Computed values

We ran r2SCAN on ordered RbIn0.5Al0.5H2 (Pmma, no. 51) and found that its volume of the unit cell (16 atoms) is 360.8 Å³ and its volume per atom is 22.55 Å³. When LaYAuGa (F-43m, no. 216) is calculated with r2SCAN, the cell volume V (Z = 4) is 405.0 Å³. We ran r2SCAN+rVV10 on C12H14O5S (P-1) and found that its volume of the conventional unit cell is 568.3 Å³ and its number of atoms in the cell is 64. We ran PBEsol on MgIn2SnS4 (I-42m, no. 121) and found that its cell volume V (16 atoms) is 379.1 Å³. When Ba3ZrTi2O9 (P4mm) is calculated with rigid-ion Morse (force field) (remark: doubtful), the cell volume V is 203.0 Å³, the number of atoms in the cell is 15 and the volume per atom is 13.54 Å³. We ran r2SCAN+rVV10 on sodium zinc orthosilicate (Na2ZnSiO4) (Pc, no. 7) and found that its unit cell volume (Z = 2) is 197.1 Å³. When Hf2Zr3Sb3Se (P6_3/mcm, no. 193) is calculated with r2SCAN, the volume of the conventional unit cell (Z = 2) is 382.3 Å³. When Rh3Cu2 (R-3m) is calculated with PET-OMAD-S (machine-learned potential), the cell volume V (hexagonal axes) is 192.0 Å³, the number of atoms in the cell is 15 and the volume per atom is 12.80 Å³. When Na4NiPtSe4 (Cm, no. 8) is calculated with r2SCAN, the unit-cell volume is 439.1 Å³ and the number of atoms in the cell is 20. We ran PBE on ScAuGe (P6_3mc, no. 186) and found that its volume of the unit cell (Z = 2) is 113.9 Å³ and its volume per atom is 18.98 Å³. We ran AM05 on CaMg2As2O8 (P-3, no. 147) and found that its unit cell volume is 193.2 Å³, its number of formula units Z is 1 and its volume per atom is 14.86 Å³. We ran PET-OMat-S+D3(BJ) (machine-learned potential) on Sn3Ge3N8 (R3, no. 146) and found that its unit cell volume (hexagonal axes) is 556.1 Å³, its number of formula units Z is 3 and its volume per atom is 13.24 Å³. We ran optB86b-vdW on Zr3S2Se4 (P-3m1, no. 164) and found that its unit cell volume is 217.9 Å³ and its number of atoms in the cell is 9. When CaScTaNbO3N3 (R3, no. 146) is calculated with HSE06, the cell volume (hexagonal axes) is 362.4 Å³ and the number of formula units Z is 3. We ran PET-OMAD-S (machine-learned potential) on rubidium chloride (RbCl) (R-3m, no. 166) and found that its volume of the unit cell (hexagonal axes, 6 atoms) is 176.1 Å³ and its volume per atom is 29.36 Å³. We ran r2SCAN on Zr3O3N2 (Cm) and found that its conventional cell volume is 459.2 Å³ and its number of atoms in the cell is 32.